According to LDA, HfZrCTe (P-6m2, hexagonal) has a unit-cell volume (8 atoms) of 135.4 Å³.
At the PBEsol level, SrInCrO4 (I4mm, tetragonal) (remark: not the ground state) shows a volume of the conventional unit cell (14 atoms) of 170.8 Å³.
According to PBEsol, V3MnAl2C2 (P3m1, trigonal) has a conventional cell volume (Z = 1) of 92.42 Å³ and a volume per atom of 11.55 Å³.
At the r²SCAN+rVV10 level, Pt2Pd (I4/mmm, tetragonal) shows a volume of the unit cell of 90.33 Å³ and a number of formula units Z of 2.
According to r²SCAN, RhZn7 (Fm-3m, cubic) has a volume of the unit cell (32 atoms) of 438.4 Å³.
At the PBEsol level, ZnSe (P42/mnm, tetragonal) shows a unit cell volume (Z = 4) of 188.3 Å³.
At the MACE-MPA-0 (machine-learned potential) level, AgGaOS (P21/c, monoclinic) shows a unit cell volume of 310.2 Å³ and a number of atoms in the cell of 16.
At the LDA level, Rb2NaP (P63/mmc, hexagonal) shows a conventional cell volume (Z = 2) of 247.6 Å³.
At the PBEsol level, MnPtBi2O8 (Cmmm, orthorhombic) shows a unit cell volume (Z = 2) of 300.2 Å³.
At the PET-OMat-S (machine-learned potential) level, TaNbNi2 (P4/mmm, tetragonal) shows a volume of the conventional unit cell of 57.25 Å³, a number of formula units Z of 1 and a volume per atom of 14.31 Å³.
At the CHGNet 0.3.0+D3(BJ) (machine-learned potential) level, In2PAs (P3m1) shows a unit cell volume of 320.0 Å³ and a number of formula units Z of 3.
At the r²SCAN level, CuAl (Cmcm, orthorhombic) shows a cell volume of 106.2 Å³ and a number of atoms in the cell of 8.
At the r²SCAN level, Pd5CuAg2 (I4/mmm, tetragonal) shows a volume of the conventional unit cell of 243.4 Å³ and a number of atoms in the cell of 16.
At the r²SCAN level, Ca7Zr4TiO16 (Cm, monoclinic) shows a cell volume of 726.9 Å³, a number of formula units Z of 2 and a volume per atom of 12.98 Å³.
At the GFN1-xTB (tight binding) level, CuAg8 (I4/mmm, tetragonal) shows a cell volume V of 331.0 Å³ and a number of formula units Z of 2.
According to r²SCAN, K2NiH4 (I4/mmm) has a unit cell volume (14 atoms) of 240.7 Å³ and a volume per atom of 17.19 Å³.
According to MACE-MPA-0+D3(BJ) (machine-learned potential), Be3ZnSe4 (R3m) has a unit cell volume (hexagonal axes, 24 atoms) of 442.1 Å³ and a volume per atom of 18.42 Å³.
At the r²SCAN level, Sr3Zn9In2 (Immm, orthorhombic) shows a cell volume of 591.4 Å³ and a number of atoms in the cell of 28.
According to MACE-MPA-0 (machine-learned potential), Cd2Sn2SeTe3 (P4/mmm, tetragonal) has a unit cell volume of 235.5 Å³ and a number of formula units Z of 1.
At the PBE+D3(BJ) level, MoReS2Te2 (P-6m2) shows a volume of the unit cell of 123.8 Å³, a number of atoms in the cell of 6 and a volume per atom of 20.64 Å³.
At the SevenNet-0 (machine-learned potential) level, RuNiSi2 (Pmn21, orthorhombic) shows a unit cell volume (Z = 2) of 104.4 Å³ and a volume per atom of 13.05 Å³.
At the PBE+D3(BJ) level, W4S5Se3 (P3m1, trigonal) shows a unit-cell volume of 219.2 Å³, a number of formula units Z of 1 and a volume per atom of 18.26 Å³.
At the PET-OMAD-S (machine-learned potential) level, akimotoite (MgSiO3) shows a volume of the conventional unit cell (hexagonal axes) of 265.5 Å³, a number of atoms in the cell of 30 and a volume per atom of 8.849 Å³.
At the r²SCAN level, HgZnS2 (R3m, rhombohedral) shows a unit-cell volume (hexagonal axes) of 271.8 Å³ and a number of atoms in the cell of 12.
At the r²SCAN level, TiTe (P-6m2, hexagonal) shows a volume of the conventional unit cell of 42.57 Å³ and a number of formula units Z of 1.
According to MACE-MPA-0 (machine-learned potential), Nb4Zn (Fmmm, orthorhombic) has a cell volume of 349.5 Å³, a number of atoms in the cell of 20 and a volume per atom of 17.47 Å³.
According to PBEsol, CrVO3 (R3c) (remark: not the ground state) has a conventional cell volume (hexagonal axes) of 292.8 Å³ and a number of formula units Z of 6.
At the revPBE level, NbRuMo (P3m1) shows a unit cell volume (3 atoms) of 48.17 Å³.
According to r²SCAN, Ta4Si (C2, monoclinic) has a unit cell volume of 2752 Å³ and a number of atoms in the cell of 160.
At the r²SCAN level, SnGeTe2 (R-3m) shows a unit cell volume (hexagonal axes, 24 atoms) of 764.2 Å³.
According to PET-MAD-S 1.6 (machine-learned potential), pyrite-type PtSb2 (Pa-3, cubic) has a volume of the conventional unit cell (12 atoms) of 276.7 Å³.
According to r²SCAN, Cs2K4Zn2O5 (P42/mnm, tetragonal) has a unit-cell volume of 549.6 Å³ and a number of formula units Z of 2.